Task: estimate the HSE06+SOC result for electron carriers in chalcopyrite copper indium ditelluride.
Answer: Seebeck coefficient S at T = 600 K and doping concentration 1e+18 cm⁻³ -283 uV/K, Seebeck coefficient S at T = 600 K and doping concentration 1e+19 cm⁻³ -134 uV/K and Seebeck coefficient S at T = 600 K and doping concentration 1e+20 cm⁻³ -111 uV/K

Q: What does r2SCAN+SOC give for electron carriers in chalcopyrite silver indium diselenide (remark: The undoped crystal's own electrons and holes change the coefficient by 10 μV/K or more up to 10¹⁸ per cm³ at 600 K and up to 10¹⁸ at 900 K, and the second set's often at heavier doping and lower temperature too. Those values hang on the gap, and on giving electrons and holes the same relaxation time. r2SCAN usually makes a gap too narrow. HSE06 gives these bands a gap of 0.90 eV)?
A: The Seebeck coefficient S at T = 600 K and doping concentration 1e+18 cm⁻³ is -246 uV/K and the Seebeck coefficient S at T = 600 K and doping concentration 1e+19 cm⁻³ is -107 uV/K.